Au2CdI4 (I-42m) / B3LYP+SOC / volume of the unit cell (14 atoms): 580.7 Å³
Hf2Zr2Ni7Ge6 (Fmmm) / PBE / volume of the conventional unit cell: 999.3 Å³ / number of atoms in the cell: 68